Simulation summary

HSE06 gives AlSb in P42/mnm (remark: doubtful: it includes the strain energy of another functional's geometry) a relative energy vs. the sphalerite-type polymorph of 73.92 meV/atom.